Simulation summary

calcium ferrite-type CaAl$_{2}$O$_{4}$ in Pnma by the study of doping limits (r²SCAN, against HSE06's band edges) → p-type Fermi-level pinning energy above the valence-band maximum 0.84 eV
Al2Si34C35O in Amm2 by the study of doping limits (r²SCAN, against HSE06's band edges) → p-type Fermi-level pinning energy above the valence-band maximum 0.74 eV, n-type Fermi-level limit below E$_{C}$ 0.86 eV, lower of the n-type and p-type doping limits 0.74 eV
Mg3 Sb2 in Ia$\bar{3}$ by the study of doping limits (r²SCAN, against HSE06's band edges) → p-type Fermi-level pinning energy above the valence-band maximum 0.50 eV, n-type Fermi-level limit below E$_{C}$ -0.12 eV